r2SCAN+SOC predicts that YPdAu4 (F-43m) has a volume of 18.9 Å³/atom.

r2SCAN meta-GGA predicts that a (1-10) slab of ordered Zr0.125Ti0.875O2 (P1, triclinic) has a surface energy of 1.10 J/m2.

r2SCAN meta-GGA predicts that Ba3Zn2In4 (C2/m) has an interband ε2 (0.5 eV) of 23, an interband ε2 (0.75 eV) of 26, an interband ε2 (1 eV) of 45, an interband ε2 (1.25 eV) of 41, an interband ε2 (1.5 eV) of 29 and an interband ε2 (2 eV) of 20.

r2SCAN with HSE06 band edges gives an interstitial H atom in Mg3(BO3)F3 (P63/m, hexagonal) (in the growth that favours it most) a formation energy with Fermi level in mid gap of 2.18 eV.

r2SCAN meta-GGA predicts that LaAuZn (P63/mmc, hexagonal) has a formation energy of -0.72 eV/atom.

HSEsol predicts that Sc3SiC (Pm-3m, cubic) has a density of states within about 0.4 eV of the Fermi level of 0.374 states/eV per atom.

r2SCAN+U gives Ca2MnZrO6 (P21/c, monoclinic) an electron effective mass of 0.73 m_e.

revTPSS gives MgScAl6 (P4/mmm, tetragonal) (+1% biaxial strain in the (001) plane, other dimensions held) a density of states within about 0.2 eV of the Fermi level of 0.423 states/eV per atom, an energy relative to the unstrained cell of 1.910 meV/atom and a mean in-plane stress, positive in tension of 1.909 GPa.

r2SCAN meta-GGA predicts that chalcopyrite-type ZnSiP2 has a largest longitudinal e of 0.05 C/m², a largest longitudinal d of 0.3 pC/N, a largest shear d of 1.3 pC/N, a size of hydrostatic d of 0.0 pC/N, a largest longitudinal g of 3.2 mV m/N and a largest thickness coupling k2 of 0.0 %.

r2SCAN+rVV10 gives SrScAs (P4/nmm, tetragonal) an absorption of a small sphere in water (400 to 700 nm) of 13 μm²/μm³ and an absorption of a small sphere in water (700 to 1350 nm) of 12 μm²/μm³.

r2SCAN meta-GGA gives Ba2Pd3Zn5 (Ibam, orthorhombic) a width of hyperbolic range of 0.00 eV and a mean interband ε2 from 800 to 2500 nm of 35.

r2SCAN meta-GGA predicts that Ca2CuGe (P21/m, monoclinic) has a magnetic moment of 0.06 μB/atom.

r2SCAN meta-GGA predicts that Mn2Ni5Ge (Pbam, orthorhombic) has a width of the hyperbolic range of photon energy of 0.00 eV, a chroma C* of 2, a lightness L* of 81, a redness a* of 2, a yellowness b* of 1 and a least plasma energy over polarisations of 3.68 eV.

HSE06 hybrid DFT predicts that Ba3Ga2As4 (C2/m) has a theoretical band gap of 0.22 eV.

r2SCAN shifted to the HSE06 gap predicts that K2Cd(SeO3)2 (R-3m, rhombohedral) has a refractive index at 589 nm (across c) of 1.85 and a refractive index at 589 nm (along c) of 1.70.

r2SCAN+rVV10 gives Rb4Y3USe8 (R-3m, rhombohedral) an electrons per atom (filled shells, Se 4p) of 4.9 and a band centre from the valence band top (filled shells, Se 4p) of -3.48 eV.

r2SCAN meta-GGA gives Ti2Pd2Pt5 (C2/m, monoclinic) a colour CIELAB (L*) of 82, a colour CIELAB (a*) of -1, a colour CIELAB (b*) of -3 and a colour CIELAB (C*) of 3.

r2SCAN with HSE06 band edges gives Zr at the Lu position in scheelite-type LuVO4 (in the growth that favours it most) (remark: further charges may be stable) a formation energy with Fermi level in mid gap of -0.75 eV.

DD-RSH-CAM predicts that S at the I position in Rb3OI (P63/mmc, hexagonal) (1 in 6) has a net spin moment of the cell of 1 μB and a largest spin moment on one atom of 0.138 μB.

DFT (PBEsol) predicts that chalcopyrite MgSiAs2 (remark: without LO-TO splitting) has a highest zone-center phonon of 389 cm-1.

HSE06+D3 gives Se2S (C2) (+1% biaxial strain in the (010) plane) a lowest optical phonon at the zone centre (negative if imaginary) of 83.80 cm⁻¹.

r2SCAN meta-GGA predicts that Sc2InB3 (R-3m, rhombohedral) has a density of 4.73 g/cm³, a cohesive energy of 5.47 eV/atom and a states at Fermi level of 0.39 per eV per atom.

r2SCAN meta-GGA gives Ce5Sm3N8 (R-3m, rhombohedral) a net moment without the 4f moments of Sm of 0.00 μB per formula unit.

r2SCAN+rVV10 predicts that Bi2SbTe (R-3m, rhombohedral) has a shear modulus of 11.3 GPa, a Young's modulus of 31.7 GPa, a Poisson ratio of 0.41, a density of 8.57 g/cm³, a hydrostatic bulk modulus of 56.5 GPa and a universal anisotropy index of 39.